Calculated properties

- PbHgS2 (P-3m1): PET-OMAD-S (machine-learned potential) (remark: doubtful: the cell is unstable against strain in DFT) elastic tensor component C11 86.83 GPa, elastic tensor component C12 47.01 GPa, elastic tensor component C13 48.55 GPa, elastic tensor component C33 125.3 GPa, elastic tensor component C44 -7.21 GPa
- tetragonal Ba2SrSn2O7 (I4/mmm, #139): DFT (r2SCAN) energy above hull (E_hull) 15 meV atom⁻¹, E_coh 5.23 eV atom⁻¹, ρ 6.52 g/cc, heat of formation with spin-orbit effects included -2.541 eV atom⁻¹
- rhombohedral La3Pt7B2 (R-3m, #166): DFT (r2SCAN) formation energy -0.97 eV atom⁻¹
- orthorhombic ordered CdTe0.75Se0.25 (Pmm2, #25), (001) surface, a half-occupied layer of Cd termination above TeSe, from the bulk band edges: hybrid DFT (HSE06) surface electron affinity χ 4.18 eV
- Cd2Sn2SbP3 (C2), holes: HSE06 + SOC thermopower S with 1e+18 carriers/cm³ at 900 K 568 uV/K, thermopower S with 1e+19 carriers/cm³ at 900 K 446 uV/K, thermopower S with 1e+20 carriers/cm³ at 900 K 261 uV/K, thermopower S with 1e+21 carriers/cm³ at 900 K 117 uV/K
- monoclinic PbUBr6 (C2/c, #15): r2SCAN+rVV10 U spin moment magnitude (with SOC) 1.82 Bohr magnetons, total spin magnetic moment with spin-orbit coupling 1.90 μB per formula unit
- monoclinic AgRhF4 (P21/c, #14): DFT (r2SCAN) K/μ 2.68, longitudinal wave velocity 4.01 km/s, shear wave velocity 2.00 km/s, mean sound velocity vm 2.24 km/s, Debye temperature θD 283 K, κ_min 0.80 W/(m·K)
- trigonal MgCdZn4Te6 (P3m1, #156): PET-OMat-S+D3(BJ) (machine-learned potential) mean atomic volume 30.0 Å³/atom
- monoclinic Hf4Co2Bi5 (P2/m, #10): r2SCAN+rVV10 Hf-5d N(EF) per eV per Hf atom 0.42, Co-3d N(EF) per eV per Co atom 0.47, Bi-6s N(EF) per eV per Bi atom 0.023, Bi-6p N(EF) per eV per Bi atom 0.37
- Fm-3m Pt(111) on P3121 GeO2(10-11): r2SCAN+rVV10 with HSE06 band edges (remark: this method failed a lab check: a barrier's change between two metals on one substrate) n-type barrier height 2.01 eV, p-type barrier height 3.42 eV
- CdSrMgMoO6 (F-43m): DFT (r2SCAN) lowest zone-centre optic mode frequency (negative when imaginary) -263.9 cm⁻¹, ne − no 0.000
- orthorhombic VWRhPt (Pmmm, #47): DFT (LDA) (remark: without LO-TO splitting) highest-frequency Γ mode without LO–TO splitting 251 cm⁻¹